Calculated properties

crystal	symmetry	method	transverse speed of sound in a polycrystal [km/s]	elastic Debye temperature [K]
NiCu3Ru2W2	Fmmm, orthorhombic	HSE06	2.185	312.4